Calculated properties

[r2SCAN meta-GGA] Ca4ZnSn2 in R-3m: C11 = 71.2 GPa, C12 = 18.0 GPa, C13 = 17.0 GPa, C33 = 70.4 GPa, C44 = 25.9 GPa, C14 = 0.9 GPa
[r2SCAN meta-GGA] ZnIn2SnO6 in R3, rhombohedral: one-dimensional rms displacement of Zn atoms at 0 K = 0.043 Å, one-dimensional rms displacement of In atoms at 0 K = 0.033 Å, one-dimensional rms displacement of Sn atoms at 0 K = 0.030 Å, one-dimensional rms displacement of O atoms at 0 K = 0.054 Å